Simulation summary

crystal & space group & theory & remark & cell volume (Z = 4) [Å³] \\
\hline
WO3 & Pnma & HSE12s+SOC & doubtful & 213.1 \\